DFT results

HSE06 run on As4Th3 in #62 finished: magnetic moment = 0.00 μB per formula unit
r2SCAN run on Co10Fe3La2Ni2Th in #5 finished: magnetic moment = 23.38 μB per formula unit
r2SCAN run on AlNO2Zr in #160 finished: magnetic moment = 0.00 μB per formula unit
HSE06 run on Fe2Ir5 in #71 (remark: not the ground state) finished: magnetic moment = 6.60 μB per formula unit